Crystal; Symmetry; Functional; K0 [GPa]
Sc2InYN4; P4mm; PBEsol; 182
Ni3Rh; I4/mmm; r2SCAN; 225